Simulation summary

Formula & Space group & Case & Theory & Cutoff frequency for 50% of the phonon heat transport in 100 nm grains [cm-1] & Cutoff frequency for 90% of the phonon heat transport in 100 nm grains [cm-1] \\
\hline
ScMgCu$_3$Se$_4$ & P-43m, no. 215 & at T = 300 K & r2SCAN & 43 & 142 \\
γ-In$_2$Se$_3$ & P6$_1$, no. 169 & at T = 600 K & r²SCAN+rVV10 & 22 & 46 \\
MgNiP2O7 & P-1 & at 600 K & r²SCAN+U & 88 & 320 \\
MoSc$_2$Ba$_3$O$_9$ & P-3m1, no. 164 & at T = 300 K & r2SCAN & 107 & 318 \\
Ba$_2$Si & Pnma, no. 62 & at T = 300 K & r2SCAN & 38 & 92 \\
GaBiSr$_2$S$_5$ & Cmc2$_1$, no. 36 & at T = 600 K & r²SCAN+rVV10 & 43 & 145 \\
SnMnSe$_4$ & P2/m, no. 10 & at T = 300 K & r²SCAN+rVV10 & 60 & 107 \\
CuInO$_5$P & Pnma, no. 62 & at T = 300 K & r2SCAN & 66 & 184 \\